r2SCAN run on N3Sb2Ta in #123 finished: cell volume V (Z = 1) = 85.94 Å³, volume per atom = 14.32 Å³
r2SCAN run on Li4SSe in #123 finished: cell volume V = 98.95 Å³, number of formula units Z = 1, volume per atom = 16.49 Å³